Computed values

[r2SCAN meta-GGA] TiTa5Sn2 (P-4m2): crystal density = 13.4 g cm⁻³
[r2SCAN + spin-orbit coupling] Fe4Rh2Pd5 (C2/m, monoclinic): MAE/V = 0.23 MJ/m³, magnetocrystalline energy = 0.054 meV per magnetic atom, anisotropy field = 0.46 T, magnetic hardness parameter √(K/(μ₀M_s²)) = 0.43, theoretical maximum energy product = 284 kJ/m³, spin magnetization = 1.24 T
[r2SCAN+D3(BJ)] SiSbTe3 (R-3), sheet, 4 layers: surface ionization energy = 4.78 eV
[r2SCAN+rVV10] Ba3Pd2P3 (Cmcm, orthorhombic): Ba 5p PDOS per atom integrated over occupied states = 6.0, band center ε_5p − E_F of occupied Ba states = -13.28 eV, Pd 4d PDOS per atom integrated over occupied states = 9.4, band center ε_4d − E_F of occupied Pd states = -2.82 eV, P 3p PDOS per atom integrated over occupied states = 4.3, band center ε_3p − E_F of occupied P states = -2.53 eV
[r2SCAN meta-GGA] Sc2Pd3Cu3 (Pmmm, orthorhombic): average volume per atom = 14.8 Å³ per atom
[r2SCAN+rVV10 with HSE06 band edges] orthorhombic ZnSb(100)/tetragonal BaSrTi2O6(110) [perovskite (100)] interface: VBM of ZnSb relative to BaSrTi2O6 = 2.04 eV
[r2SCAN meta-GGA] ordered W0.5Mo0.5B (Pmc21, orthorhombic): Drude plasma energy ħΩ_p = 6.13 eV, √⟨v_F²⟩ = 5.71 ×10⁵ m/s, product of resistivity and mean free path = 8.49 ×10⁻¹⁶ Ω m², ħω_p,min = 4.95 eV, max. plasma freq. = 6.74 eV, ρ_0λ along the best axis = 6.10 ×10⁻¹⁶ Ω m²
[r2SCAN + spin-orbit coupling] Ca4Ta6O19 (I23, cubic), conduction electrons: S at carrier concentration 1e+18 cm⁻³ and T = 300 K = -442 μV/K, S at carrier concentration 1e+19 cm⁻³ and T = 300 K = -249 μV/K, S at carrier concentration 1e+20 cm⁻³ and T = 300 K = -90 μV/K, S at carrier concentration 1e+21 cm⁻³ and T = 300 K = -23 μV/K